r2SCAN predicts that Sc2Pd2Ga3 (C2/m) has a plasma frequency of 4.02 eV, a v_F,rms of 4.41 ×10⁵ m/s, a bulk resistivity × electron mean free path of 15.5 ×10⁻¹⁶ Ω m², an ω_p,min of 2.90 eV, a largest principal plasma frequency of 4.51 eV and an electrical resistivity times electron mean free path (ρ·λ) for transport along the best axis of 11.7 ×10⁻¹⁶ Ω m².

MACE-MPA-0 (machine-learned potential) gives ScPt2In (I-4m2) a lowest zone-center optical phonon frequency (negative if imaginary) of 73.14 cm⁻¹.

r2SCAN gives Cs3MgF5 (I4/mcm) a Mg–F nearest-neighbor distance of 1.86 Å and a Cs–F nearest-neighbor distance of 2.93 Å.

r2SCAN gives Ba3MoO6 (R-3) a formation energy per atom of -2.8 eV atom⁻¹.

r2SCAN+rVV10 predicts that C10H14CoN4O8 (P-1) has a number of 3d electrons per cobalt atom in filled states of 7.2, a DOS-weighted average of E − E_VBM over occupied Co 3d states of -1.75 eV, a number of 2p electrons per carbon atom in filled states of 2.2, a DOS-weighted average of E − E_VBM over occupied C 2p states of -6.31 eV, a number of 2p electrons per oxygen atom in filled states of 4.9 and a DOS-weighted average of E − E_VBM over occupied O 2p states of -4.70 eV.

SOGGA gives substitutional tellurium on the arsenic site (next to 3 Al and 1 In) in In4Al3As7 (Imm2) (1/14 substitution) (remark: doubtful) a substitution energy of 0.8 eV.

r2SCAN+rVV10 predicts that Au6AlP3 (P-3m1) has a volume per atom of 17 A^3/atom.

r2SCAN predicts that Ba12PdAu6 (R-3) has a density of states at the Fermi level of 0.79 per eV per atom.

r2SCAN predicts that Ag3PS3 (R3c) has a volume per atom of 21 A^3/atom.

r2SCAN gives layered Li2Ti3O7 (300 K) a phonon thermal conductivity in the a direction inside one 100 nm grain of 2.0 W/m·K, a single-grain lattice thermal conductivity κ_l (b axis, 100 nm grain) of 5.2 W/m·K and a lattice thermal conductivity κ_L of an individual 100 nm crystallite along the c axis of 3.5 W/m·K.

r2SCAN gives MgTe2O5 (Pbcn) a phonon contribution to the Helmholtz free energy (T = 50 K) of 63 meV/atom, a phonon contribution to the Helmholtz free energy (T = 100 K) of 61 meV/atom, a phonon contribution to the Helmholtz free energy (T = 200 K) of 50 meV/atom, a phonon contribution to the Helmholtz free energy (T = 298 K) of 31 meV/atom, a phonon contribution to the Helmholtz free energy (T = 600 K) of -64 meV/atom and a phonon contribution to the Helmholtz free energy (T = 1000 K) of -244 meV/atom.

r2SCAN+rVV10 with HSE06 band edges predicts that substitutional tin on the bismuth site in Bi4In2S9 (P-3c1) (4d (1/3, 2/3, z) with z = 0.02) has a number of unpaired electrons (q = +1) of 0.00, a number of unpaired electrons (q = 0) of 1 and a number of unpaired electrons (q = -1) of 0.00.